Co$_{2}$Ag$_{3}$Al$_{3}$ (P4/mmm), at 7.5 GPa | DFT (PBEsol) | volumetric change: -4.793 %
Zr$_{6}$MnSn$_{2}$ (P$\bar{6}$2m), at 8 GPa | r2SCAN meta-GGA | volumetric change: -6.153 %